Simulation summary

LAK run on wurtzite InP in P63mc finished: unit cell volume (4 atoms) = 106.9 Å³
r2SCAN meta-GGA run on Zn2Cd4SeTe5 in P3m1 finished: unit cell volume = 382.4 Å³, number of atoms in the cell = 12, volume per atom = 31.86 Å³
PET-OMat-S (machine-learned potential) run on W3Ta2TiAl2 in Pm finished: unit cell volume (8 atoms) = 130.9 Å³
GGA-PBEsol run on ZnGa2SeSTe2 in P1 finished: unit cell volume (7 atoms) = 180.6 Å³
r2SCAN meta-GGA run on La4GaSi3 in Pmm2 finished: unit cell volume (Z = 1) = 212.2 Å³
GGA-PBEsol run on Sc3VRu4 in P4/mmm finished: unit cell volume (8 atoms) = 121.1 Å³
DFT-LDA run on Cs3Rb2AuBi2 in R-3m finished: unit cell volume (hexagonal axes) = 962.5 Å³, number of formula units Z = 3, volume per atom = 40.10 Å³
PET-OMat-S (machine-learned potential) run on B2 MgAg finished: unit cell volume (2 atoms) = 37.06 Å³
r2SCAN+rVV10 run on Tl7Sb6S13 in R-3 finished: unit cell volume (hexagonal axes, Z = 3) = 2005 Å³
GGA-PBE run on Mg2CdZn3O6 in Cm finished: unit cell volume = 312.6 Å³, number of formula units Z = 2, volume per atom = 13.02 Å³
GGA-PBEsol run on Ti2HfRh3 in P4/mmm finished: unit cell volume (6 atoms) = 91.30 Å³, volume per atom = 15.22 Å³
MACE-MPA-0 (machine-learned potential) run on Na2Mn3TaO8 in R-3m (remark: not the ground state) finished: unit cell volume (hexagonal axes) = 532.3 Å³, number of formula units Z = 3
r2SCAN+U run on MoO2F in I4/m finished: unit cell volume = 435.5 Å³, number of atoms in the cell = 32, volume per atom = 13.61 Å³
r2SCAN+SOC run on Pt4AuCu in P4/mmm finished: unit cell volume = 90.12 Å³, number of formula units Z = 1
PBE+D3(BJ) run on SbNbF8 in C2/m finished: unit cell volume = 295.6 Å³, number of formula units Z = 2
r2SCAN+rVV10 run on TmMgGa in P-62m finished: unit cell volume = 192.1 Å³, number of formula units Z = 3, volume per atom = 21.34 Å³
r2SCAN meta-GGA run on Ni2AuSe3 in P-3m1 finished: unit cell volume = 215.2 Å³, number of atoms in the cell = 12, volume per atom = 17.93 Å³
r2SCAN+rVV10 run on Na3YPu2Te6 in C2/m finished: unit cell volume = 768.5 Å³, number of atoms in the cell = 24
rVV10 run on C12H12N2Te2 in P-1 finished: unit cell volume = 315.4 Å³, number of atoms in the cell = 28
PET-OMAD-S (machine-learned potential) run on SiPb in P6_3/mmc finished: unit cell volume (Z = 2) = 98.85 Å³, volume per atom = 24.71 Å³
GGA-PBEsol run on Sc2Hf2O5Se2 in I4/mmm finished: unit cell volume (Z = 2) = 346.6 Å³, volume per atom = 15.76 Å³
DFT-LDA run on Zr3Ga in Pm-3n finished: unit cell volume = 155.7 Å³, number of formula units Z = 2, volume per atom = 19.46 Å³
r2SCAN meta-GGA run on Fe4Ni2Pt in P4/mmm finished: unit cell volume = 339.4 Å³, number of atoms in the cell = 28, volume per atom = 12.12 Å³
GGA-PBEsol run on NbVW in P-3m1 finished: unit cell volume (6 atoms) = 92.04 Å³
r2SCAN meta-GGA run on MgCd2CoO4 in P3m1 (remark: not the ground state) finished: unit cell volume (Z = 1) = 111.6 Å³
GGA-PBEsol run on Fe2Co3Ga in P-3m1 finished: unit cell volume (12 atoms) = 133.7 Å³, volume per atom = 11.14 Å³
r2SCAN meta-GGA run on YAgSi in P6_3/mmc finished: unit cell volume (6 atoms) = 124.3 Å³
GGA-PBEsol run on Zn2SeS in P-4m2 finished: unit cell volume = 82.84 Å³, number of atoms in the cell = 4
vdW-DF run on RbCuSe in P-6m2 finished: unit cell volume = 86.99 Å³, number of atoms in the cell = 3
r2SCAN meta-GGA run on GdOSe in I4/mmm finished: unit cell volume = 239.4 Å³, number of formula units Z = 4, volume per atom = 19.95 Å³
r2SCAN meta-GGA run on Ca2CoO3 in Immm finished: unit cell volume = 146.6 Å³, number of atoms in the cell = 12
r2SCAN+rVV10 run on Zr6CI12 in R-3 finished: unit cell volume (hexagonal axes) = 1852 Å³, number of formula units Z = 3